First-principles data

Formula; Symmetry; Theory; Remark; Mixing energy relative to CdTe and HgTe in the F-43m structure [meV/atom]
HgCdTe2; #115; r2SCANh; doubtful: it includes the strain energy of another functional's geometry; 6.496